Calculated properties

Q: What does HSE06 give for the T-YNbO4(112) surface (terminated by O over 2 O, from the bulk band edges)?
A: The surface electron affinity is 3.0 eV.

Task: estimate the HISS result for a freestanding sheet of ilmenite-type SnTiO3 (No. 148) (1-layer-thick film).
Answer: surface electron affinity 2.7 eV

Q: What does r²SCAN+rVV10 give for the USb2O6(001) surface (No. 12) (terminated by O over Sb, from the bulk band edges)?
A: The surface electron affinity is 4.5 eV.

Q: What does HSE06 give for the La3ScO6(01-12) surface (No. 148) (terminated by O (out of LaO2) over LaO (out of LaO2) and La, from the bulk band edges)?
A: The surface electron affinity is 0.6 eV.

Task: estimate the r²SCAN result for the MgPdO3(10-11) surface (No. 161) (terminated by O over Pd, O and Mg, from the bulk band edges).
Answer: surface electron affinity 5.8 eV

Task: estimate the HSE06 result for the AgAuP3(001) surface (No. 12) (terminated by a half-occupied layer of Ag over P, from the bulk band edges).
Answer: surface electron affinity 4.5 eV

Q: What does HSE06 give for the hexagonal delafossite AgFeO2(11-20) surface (terminated by AgFeO2 over AgFeO2, from the bulk band edges)?
A: The surface electron affinity is 3.3 eV.

Q: What does HSE06 give for the InSiSe3(20-1) surface (No. 12) (terminated by Se over Se and In, from the bulk band edges)?
A: The surface electron affinity is 4.2 eV.

Q: What does HSEsol give for a freestanding sheet of MgBrAt (No. 12) (2L)?
A: The surface electron affinity is 2.7 eV.

Q: What does r²SCAN+rVV10 give for the TlPbI3(010) surface (No. 63) (terminated by a half-occupied layer of Tl over 2 I, from the bulk band edges)?
A: The surface electron affinity is 3.2 eV.

Q: What does HISS give for the (001) surface of RuNbO4 (P-421m) (11.5 Å film) (remark: doubtful)?
A: The surface electron affinity is 4.7 eV.

Q: What does r²SCAN give for a freestanding sheet of Mo3S2Se4 (No. 8) (1-layer-thick film) (remark: doubtful)?
A: The surface electron affinity is 3.9 eV.

Task: estimate the HSE03 result for a neutral S vacancy defect (Vac_S) (site 2 of 3) in a sheet of Bi5SbS3Te6 (periodic cell with 30 atoms) (remark: doubtful: the cells may differ in a second way, such as a distortion that only some of them made, so their differences needn't come from the stated change).
Answer: electron affinity 4.1 eV

Q: What does r²SCAN give for the YBO2Te(110) surface (No. 36) (terminated by Te over Y, from the bulk band edges)?
A: The surface electron affinity is 3.3 eV.

Q: What does r²SCAN give for the AgZnScF6(10-12) surface (No. 163) (terminated by 2 F over 2 F and ZnSc, from the bulk band edges)?
A: The surface electron affinity is 3.8 eV.

Task: estimate the PBEsol result for the Na2CdTiO4(100) surface (No. 82) (12.7 Å thick layer).
Answer: surface electron affinity 3.6 eV